Calculated properties

OSc3Y (P21/c) by DFT (r2SCAN) -> conventional cell volume (Z = 4) 414.0 Å³, volume per atom 20.70 Å³